{"formula": "AgAuO2", "sg": "Pmna", "xc": "r2SCAN shifted to the HSE06 gap", "a-axis refractive index at 589 nm": 3.34, "refractive index along the b axis at 589 nm": 3.23, "RI at 589 nm (along c)": 3.02}
{"formula": "Ag2PbCl4", "sg": "C2/m", "xc": "r2SCAN+rVV10 shifted to the HSE06 gap", "refractive index at 589 nm normal to the bc plane": 2.00, "refractive index along the b axis at 589 nm": 2.07, "RI at 589 nm (along c)": 2.09}
{"formula": "AcMgGeI", "sg": "R-3m", "xc": "r2SCAN+rVV10 shifted to the HSE06 gap", "n⊥c (λ = 589 nm)": 3.98, "RI at 589 nm (along c)": 4.09}
{"formula": "InHf2(PO4)3", "sg": "R-3c", "xc": "r2SCAN shifted to the HSE06 gap", "n⊥c (λ = 589 nm)": 1.77, "RI at 589 nm (along c)": 1.80}
{"formula": "AgCuZrTe3", "sg": "C2/m", "xc": "r2SCAN+rVV10 shifted to the HSE06 gap", "refractive index approximately perpendicular to (001) at a wavelength of 589 nm": 3.72, "refractive index along the b axis at 589 nm": 3.84, "refractive index at 589 nm for light polarized at 5° to a": 4.30}
{"formula": "SbOSe", "sg": "C2", "xc": "r2SCAN+rVV10 shifted to the HSE06 gap", "refractive index at 589 nm for light polarized at 32° to a": 2.97, "refractive index at 589 nm at 24° to the c axis": 3.40, "refractive index along the b axis at 589 nm": 3.48}
{"formula": "Ba3Mo2O2(PO4)4", "sg": "P-1", "xc": "r2SCAN+U shifted to the HSE06 gap", "refractive index at 589 nm for light polarized at 22° to a": 1.80, "refractive index at 589 nm at 16° to the c axis": 1.83, "RI at 589 nm (vibration direction 7° from b)": 1.93}
{"formula": "Fr2NiF5", "sg": "P4/mmm", "xc": "r2SCAN+U shifted to the HSE06 gap", "n⊥c (λ = 589 nm)": 1.58, "RI at 589 nm (along c)": 1.54}
{"formula": "CsBaPuCl6", "sg": "P-31c", "xc": "r2SCAN+rVV10 shifted to the HSE06 gap", "n⊥c (λ = 589 nm)": 1.60, "RI at 589 nm (along c)": 1.57}
{"formula": "KCr2SnO8", "sg": "P1", "xc": "r2SCAN+U shifted to the HSE06 gap", "refractive index at 589 nm at 21° to the c axis": 1.50, "refractive index at 589 nm for light polarized at 52° to a": 2.02, "RI at 589 nm (vibration direction 29° from b)": 3.02}
{"formula": "BiNiPaO6", "sg": "P312", "xc": "r2SCAN+U shifted to the HSE06 gap", "n⊥c (λ = 589 nm)": 2.30, "RI at 589 nm (along c)": 2.26}
{"formula": "β-GeS2", "sg": "P21/c", "xc": "r2SCAN+rVV10 shifted to the HSE06 gap", "refractive index approximately perpendicular to (001) at a wavelength of 589 nm": 2.26, "refractive index at 589 nm for light polarized at 9° to a": 2.32, "refractive index along the b axis at 589 nm": 2.39, "measured": "GeS2 (amorphous): refractive index = 2.2 (at 589 nm)"}